First-principles data

Task: estimate the r²SCAN result for Y8IrIn2 [C2/m].
Answer: formation energy from the elements -0.43 eV per atom

Q: What does r2SCAN+SOC give for CaYSeS [P4mm] (2 + 2 superlattice) (remark: doubtful: it includes the strain energy of another functional's geometry)?
A: The formation energy from the elements is -2.25 eV per atom.

Task: estimate the rSCAN result for Cu2Sn3 [P-3m1].
Answer: formation energy from the elements 0.17 eV per atom

Task: estimate the LDA result for tetragonal InCoMn [I4mm].
Answer: formation energy from the elements 0.20 eV per atom

Task: estimate the r²SCAN result for orthorhombic calcium tellurite [Pnma].
Answer: formation energy from the elements -2.12 eV per atom
When CaTeO3 (phase not stated) is measured, the formation enthalpy is -1123 kJ/mol.

Task: estimate the r²SCAN result for orthorhombic Rh2Mn4As3 [Amm2].
Answer: formation energy from the elements -0.47 eV per atom

Q: What does HSE06 give for HgZnSeTe [P3m1] (remark: doubtful: it includes the strain energy of another functional's geometry)?
A: The formation energy from the elements is -0.45 eV per atom.

Q: What does mBEEF give for LuAu4 [I4/mmm]?
A: The formation energy from the elements is -0.58 eV per atom.